First-principles data

With DD-RSH-CAM, we obtain for a N(O) center in monoclinic SnHfSi2O7 [C2, no. 5] (2b position, fractional coordinates 0, 0.63, 0.5) a transition level ε(-1/+1) measured from the VBM of 2.05 eV and a transition level ε(-1/+1) measured down from the CBM of 3.13 eV.